Computed values

| crystal | space group | method | ΔE(VB1–VB2) [eV] |
|---|---|---|---|
| trigonal TlAlGeO₄ | P31c | r2SCAN meta-GGA | 0.05 |
| cubic Rb₆MgF₈ | Fm3̄m | r2SCAN meta-GGA | 0.00 |